Calculated properties

Ba2ZrSeS3 (space group Immm) by r2SCAN+rVV10 → effective mass of holes in the c direction 0.53 m_0, hole effective mass along the b axis 1.4 m_0, a-axis hole effective mass 2.0 m_0
In3Ga2P3Sb2 (space group R3m), +3% axial strain in the [1-100] direction by GGA-PBEsol → lowest Γ-point phonon frequency excluding acoustic modes (imaginary reported as negative) 24.66 cm-1
bismuth arsenide (BiAs3) (space group R-3m), (0001) surface, film 11.0 angstroms in thickness by r²SCAN → D(E) averaged from about 0.2 eV below to about 0.2 eV above E_F 0.137 states/eV per atom
CdHfN2 (space group I-42d) by r2SCAN+rVV10 → B_0 142 GPa
Cu2CdSiS4 (space group Pmn21) by r2SCAN-L → calculated width of the largest electronic gap close to E_F 1.252 eV, calculated HOMO-LUMO gap 1.252 eV; vs measured: band gap 2.45 eV (wurtz-stannite, 300 K, indirect)
aluminum chromium tungsten oxide (AlCrW2O8) (space group P2/c) by r2SCAN+U → Al root mean square displacement (1D RMSD) at 0 K 0.043 angstrom, Cr root mean square displacement (1D RMSD) at 0 K 0.035 angstrom, W root mean square displacement (1D RMSD) at 0 K 0.026 angstrom, O root mean square displacement (1D RMSD) at 0 K 0.051 angstrom
CaYCuTe2Se (space group Cmcm), holes by r2SCAN + SOC (remark: The undoped crystal's own electrons and holes change the coefficient by 10 μV/K or more up to 10¹⁹ per cm³ at 900 K, and the second set's often at heavier doping and lower temperature too. Those values hang on the gap, and on giving electrons and holes the same relaxation time. r2SCAN usually makes a gap too narrow. HSE06 gives these bands a gap of 1.01 eV) → thermopower S with 1e+18 carriers/cm³ at 600 K 514 μV K⁻¹, thermopower S with 1e+19 carriers/cm³ at 600 K 325 μV K⁻¹, thermopower S with 1e+20 carriers/cm³ at 600 K 168 μV K⁻¹, thermopower S with 1e+21 carriers/cm³ at 600 K 59 μV K⁻¹
phe-BeP2N4, at T = 600 K by r²SCAN → wavenumber below which vibrational modes carry 50% of the heat current 129 cm-1, wavenumber below which vibrational modes carry 90% of the heat current 294 cm-1
DyPS4 (space group I41/acd), self-localized hole by r²SCAN → E_trap 0.19 eV, level energy relative to the VBM (E − E_VBM) 0.92 eV, lattice distortion energy 0.73 eV
Zn2PaPuO8 (space group Cmmm) by HSE → calculated bandgap 2.1 eV
MgAg14Sn intermetallic (space group P4/mmm) by r²SCAN → lightness (L*) 93, CIELAB a* 0.00, CIELAB b* 7, metric chroma C*_ab 7
Zn2GeSiP4 (space group I-4) by r²SCAN (remark: without LO-TO splitting) → highest optical phonon frequency at Γ 473 cm-1
TaPd (space group P4/nmm) by r²SCAN → DOS at the Fermi level 0.48 per eV per atom
rubidium erbium tin telluride (RbErSnTe3) (space group P21/m) by r2SCAN+rVV10 → NN Sn–Te separation 2.83 angstrom, NN Er–Te separation 3.01 angstrom, NN Rb–Te separation 3.61 angstrom
tantalum ruthenium antimonide (TaRuSb) (space group F-43m), point defect H_i, at the chemical potential limit most favorable to the defect by r2SCAN with HSE06 band edges → formation energy at the VBM for charge state +1 0.70 eV, formation energy at the VBM for charge state 0 1.99 eV, formation energy at the VBM for charge state -1 3.62 eV
strontium platinum ruthenium oxide (Sr2PtRuO6) (space group C2/m), at T = 600 K by r²SCAN → cutoff frequency for 50% of the phonon heat transport in 100 nm grains 63 cm-1, cutoff frequency for 90% of the phonon heat transport in 100 nm grains 197 cm-1